First-principles data

trigonal BiFeIrO6 (P-31c) | r²SCAN+U | net moment 1.00 μB/formula unit
rhombohedral RbTmO2 (R-3m) | mBEEF (remark: other calculations of this phase find no net moment) | total spin moment per formula unit 2.00 μB